Calculations on ScSbSe3 (space group Pnma, no. 62) with r²SCAN+D4 yield a unit cell volume of 528.2 Å³ and a number of formula units Z of 4. With DFT (PBEsol), we obtain for Ag4AuNiSn2 (space group P-4m2) a unit cell volume (8 atoms) of 138.0 Å³ and a volume per atom of 17.25 Å³. Calculations on Hf2Ti2In (space group Immm, no. 71) with SCAN+rVV10 yield a unit cell volume (Z = 2) of 195.7 Å³. Calculations on V5Mo4 (space group P-3m1, no. 164) with r2SCAN meta-GGA yield a unit cell volume of 127.7 Å³ and a number of formula units Z of 1. With r2SCAN meta-GGA, we obtain for MgHgZn2S4 (space group R3m, no. 160) a unit cell volume (hexagonal axes, 24 atoms) of 524.1 Å³. With DFT (PBEsol), we obtain for Sr2La2ZnW2O12 (space group R-3, no. 148) a unit cell volume (hexagonal axes) of 726.5 Å³, a number of formula units Z of 3 and a volume per atom of 12.75 Å³. Calculations on Sr2I3 (space group P63mc) with r²SCAN+rVV10 yield a unit cell volume of 792.6 Å³, a number of formula units Z of 4 and a volume per atom of 39.63 Å³. With r²SCAN+SOC, we obtain for Ru4AuGa5 (space group P4/mmm, no. 123) a unit cell volume (10 atoms) of 140.4 Å³. With DFT (PBEsol), we obtain for Mo2As2O (space group R-3m, no. 166) a unit cell volume (hexagonal axes) of 293.3 Å³ and a number of atoms in the cell of 15. With rVV10, we obtain for 3R-tantalum(IV) selenide (space group R3m, no. 160) a unit cell volume (hexagonal axes, 9 atoms) of 205.8 Å³ and a volume per atom of 22.87 Å³. With PET-MAD-S 1.6 (machine-learned potential), we obtain for WMo3 (space group Pmma) a unit cell volume of 126.9 Å³ and a number of atoms in the cell of 8. Calculations on bcc elemental iron (space group Im-3m, no. 229) with AM05 yield a unit cell volume of 21.60 Å³ and a number of atoms in the cell of 2. Calculations on LaPtPO (space group P4/nmm, no. 129) with r2SCAN meta-GGA yield a unit cell volume of 144.7 Å³ and a number of formula units Z of 2. With PET-OMat-S (machine-learned potential), we obtain for Pb7C3 (space group Imm2, no. 44) a unit cell volume of 540.8 Å³ and a number of formula units Z of 2. With rVV10, we obtain for Ti2ZrS5Se (space group P3m1, no. 156) a unit cell volume of 191.4 Å³ and a number of formula units Z of 1. Calculations on defect chalcopyrite mercury indium selenide with PET-OMAD-S (machine-learned potential) yield a unit cell volume of 395.2 Å³ and a number of formula units Z of 2.